## Sr4AsPClBr [P2/m]
DFT (r2SCAN) results
K0: 32 GPa

## Cu2HgSnSeS3 [Cm]
DFT (r2SCAN) results
K0: 68 GPa

## Ru2AsP3 [Pm]
DFT (r2SCAN) results
K0: 189 GPa

## ScNi4Rh [F-43m]
DFT (r2SCAN) results
K0: 188 GPa

## TiNi5 [Cmmm]
DFT (r2SCAN) results
K0: 208 GPa

## Cu2PbSTeSe [P2_1]
DFT (PBEsol) results
K0: 54 GPa

## ZrTiNb2N5 [Cm]
DFT (r2SCAN) results
K0: 238 GPa

## SrYAgSe3 [Cmcm]
r²SCAN+rVV10 results
K0: 52 GPa

## Ca3Y5Se8 [R-3m]
DFT (r2SCAN) results
K0: 71 GPa

## alpha-Sn [Fd-3m]
GFN1-xTB (tight binding) results
K0: 59 GPa
lab value: bulk modulus 42.5 GPa (semiconducting form)

## aluminum vanadate (AlVO4) [I4_1/amd]
PET-MAD-S 1.6+D3(BJ) (machine-learned potential) results
K0: 201 GPa

## HfCr3N2 [P4mm]
DFT (PBEsol) results
remark: doubtful
K0: 234 GPa

## BaAu4Sn12 [Im-3]
DFT (r2SCAN) results
K0: 67 GPa

## CoZn15Sn16Sb16As16 [P1]
r²SCAN+rVV10 results
K0: 57 GPa

## GaMoO4F [P4/nmm]
DFT (r2SCAN) results
K0: 108 GPa

## CuFeRh2O5 [R3m]
r²SCAN+U results
K0: 202 GPa